Computed values

| Formula | Space group | Method | Remark | Result |
|---|---|---|---|---|
| HfVTi2O8 | P422 | DFT-PBE | - | unit-cell volume 120.5 Å³; number of atoms in the cell 12; volume per atom 10.04 Å³ |
| Sc5Zr | P-62m | DFT-r2SCAN | - | cell volume 146.9 Å³; number of formula units Z 1 |
| NiFe | R-3m, #166 | DFT-PBEsol | - | cell volume (hexagonal axes) 64.60 Å³; number of formula units Z 3; volume per atom 10.77 Å³ |
| InBP2 | R3m, #160 | DFT-PBE | - | cell volume (hexagonal axes, Z = 3) 221.9 Å³ |
| TiRu3O6 | R3 | r²SCAN+U | - | cell volume V (hexagonal axes, 30 atoms) 312.9 Å³ |
| Rh3Ni | I4/mmm | PET-OMat-S (machine-learned potential) | - | conventional cell volume (8 atoms) 106.5 Å³ |
| Ti2Se | P4/nmm, #129 | DFT-r2SCAN | - | volume of the unit cell 114.2 Å³; number of atoms in the cell 6 |
| Ga2CaP2 | P63/mmc, #194 | DFT-PBE | - | unit-cell volume (10 atoms) 214.1 Å³; volume per atom 21.41 Å³ |
| Ni2Cu5O7 | P-1, #2 | DFT-r2SCAN | - | unit cell volume 136.1 Å³; number of formula units Z 1; volume per atom 9.720 Å³ |
| SnFe3Li2O8 | Cc, #9 | r²SCAN+U | - | unit cell volume 586.3 Å³; number of formula units Z 4 |
| RhZnF6 | R-3, #148 | DFT-PBEsol | - | unit cell volume (hexagonal axes) 295.2 Å³; number of atoms in the cell 24 |
| CGe7 | P3m1, #156 | PET-MAD-S 1.6 (machine-learned potential) | - | volume of the conventional unit cell (Z = 1) 160.6 Å³ |
| cubic Y2O3 | Ia-3, #206 | r²SCAN+rVV10 | - | unit cell volume 1186 Å³; number of formula units Z 16 |
| Al2Ga3N3P2 | R3m, #160 | DFT-r2SCAN | - | volume of the conventional unit cell (hexagonal axes, 30 atoms) 432.9 Å³ |
| WSe2 | C2/m, #12 | r²SCAN+rVV10 | - | unit cell volume (12 atoms) 256.1 Å³ |
| Ti2Ag | I4/mmm | vdW-DF3-opt1 | - | cell volume (Z = 2) 100.1 Å³ |
| CuAg2F5 | Pbam, #55 | DFT-r2SCAN | - | unit cell volume (Z = 2) 196.0 Å³ |
| Sr4AsP | Cmcm | PBEsol0 | - | unit-cell volume 744.4 Å³; number of formula units Z 4; volume per atom 31.02 Å³ |
| GaAl2Sb3 | Imm2 | DFT-r2SCAN | - | cell volume V 352.0 Å³; number of formula units Z 2; volume per atom 29.33 Å³ |
| Ga2InAs3 | Imm2, #44 | PET-OMAD-S (machine-learned potential) | - | cell volume 293.5 Å³; number of formula units Z 2; volume per atom 24.46 Å³ |
| TiSiO4 | F-43m, #216 | DFT (LDA) | - | cell volume V (24 atoms) 480.3 Å³ |
| Sn6Cr2Mo | C222, #21 | DFT-PBE | - | unit cell volume 371.8 Å³; number of atoms in the cell 18; volume per atom 20.66 Å³ |
| AlInS2 | R-3m | DFT-HSE06 | - | volume of the conventional unit cell (hexagonal axes, 12 atoms) 244.7 Å³ |
| MgSrAsH | P3m1, #156 | DFT (LDA) | doubtful: it relaxed to a cell whose proportions differ from the given one's by over 8% | unit-cell volume 73.29 Å³; number of atoms in the cell 4 |